First-principles data

Task: estimate the HSE06 result for Au5In (P2/m).
Answer: volume of the unit cell (Z = 1) 108.8 Å³

Task: estimate the r2SCAN result for ReTeSe (P-1).
Answer: conventional cell volume 296.6 Å³ and number of formula units Z 4

Q: What does r2SCAN give for Re3TcGa2Al2Si4 (P4mm)?
A: The cell volume (Z = 1) is 162.0 Å³.

Task: estimate the rVV10 result for NbVMo2Se8 (Pmm2).
Answer: volume of the conventional unit cell (12 atoms) 258.6 Å³

Q: What does r2SCAN give for Sc2TiSnN (P4/mmm)?
A: The conventional cell volume (Z = 1) is 83.18 Å³.

Q: What does PET-OMat-S (machine-learned potential) give for TaNb2W3 (P4/mmm)?
A: The volume of the unit cell is 102.6 Å³, the number of atoms in the cell is 6 and the volume per atom is 17.11 Å³.

Task: estimate the r2SCAN+rVV10 result for CsCeZnS3 (Cmcm).
Answer: unit-cell volume (24 atoms) 687.1 Å³ and volume per atom 28.63 Å³

Q: What does PET-OMat-S (machine-learned potential) give for Ag2Zn3Al3 (R32)?
A: The cell volume (hexagonal axes, 24 atoms) is 393.5 Å³.

Q: What does r2SCAN give for ScZrNi2 (Amm2)?
A: The volume of the unit cell (8 atoms) is 131.1 Å³ and the volume per atom is 16.39 Å³.

Q: What does r2SCAN give for BaIrSi (Cmce)?
A: The unit cell volume (Z = 8) is 632.9 Å³ and the volume per atom is 26.37 Å³.

Q: What does r2SCAN give for CuScP2Se6 (P-31c)?
A: The unit cell volume is 488.8 Å³ and the number of formula units Z is 2.

Q: What does LDA give for CsRbSn2I6 (P4/mmm)?
A: The unit cell volume (10 atoms) is 448.1 Å³.

Task: estimate the r2SCAN+rVV10 result for Sr2GaSnTe5 (Cmc21).
Answer: unit cell volume 1179 Å³ and number of formula units Z 4

Q: What does r2SCAN give for TaVO5 (P4/n)?
A: The volume of the unit cell is 181.7 Å³ and the number of formula units Z is 2.

Q: What does r2SCAN give for TiMo2NbC4 (Pmm2)?
A: The conventional cell volume is 83.96 Å³ and the number of formula units Z is 1.

Task: estimate the LDA result for K2TeBrF6 (Fm-3m).
Answer: unit cell volume (Z = 4) 853.2 Å³

Q: What does optB88-vdW give for Ba4P2O (Cmce)?
A: The cell volume (Z = 4) is 896.9 Å³.

Task: estimate the PET-MAD-S 1.6 (machine-learned potential) result for Cd2Zr3O8 (C2/m).
Answer: unit cell volume (Z = 2) 367.6 Å³

Task: estimate the Tersoff (force field) result for Si (C2/m).
Answer: unit-cell volume 337.1 Å³, number of atoms in the cell 16 and volume per atom 21.07 Å³

Task: estimate the r2SCAN result for Pd3InSi4 (R-3m).
Answer: unit cell volume (hexagonal axes) 370.1 Å³ and number of atoms in the cell 24

Task: estimate the r2SCAN result for ScGaN2 (R-3m).
Answer: unit cell volume (hexagonal axes) 250.9 Å³ and number of atoms in the cell 24

Task: estimate the SevenNet-l3i5 (machine-learned potential) result for Ru5PtAg4Cu4 (P-1).
Answer: cell volume (Z = 1) 209.1 Å³ and volume per atom 14.94 Å³

Q: What does r2SCAN give for CoPtGeSi (P21)?
A: The unit cell volume (Z = 2) is 108.1 Å³.

Task: estimate the r2SCAN result for Ra2MgMoO6 (Fm-3m).
Answer: conventional cell volume 556.8 Å³ and number of atoms in the cell 40

Q: What does PBEsol give for In2AlGaTe4 (C2)?
A: The volume of the unit cell (16 atoms) is 514.5 Å³.

Task: estimate the PBE result for InAlPSb (P3m1).
Answer: cell volume V (4 atoms) 112.9 Å³ and volume per atom 28.23 Å³

Q: What does r2SCAN give for SrMnGeSi (I-4m2)?
A: The volume of the conventional unit cell (32 atoms) is 679.4 Å³.

Q: What does rSCAN give for Na2PdC2 (P-3m1)?
A: The unit cell volume (Z = 1) is 89.06 Å³.

Q: What does r2SCAN give for Li2Th2CAs2 (R-3m)?
A: The cell volume V (hexagonal axes) is 441.0 Å³ and the number of atoms in the cell is 21.

Task: estimate the r2SCAN result for HfIrIn5 (P4/mmm).
Answer: cell volume 151.9 Å³ and number of atoms in the cell 7

Q: What does rev-vdW-DF2 give for ZrV3Se8 (R-3m)?
A: The volume of the conventional unit cell (hexagonal axes) is 779.4 Å³ and the number of formula units Z is 3.

Task: estimate the PBEsol result for Hf3V2N5 (R-3m).
Answer: cell volume V (hexagonal axes, Z = 3) 306.8 Å³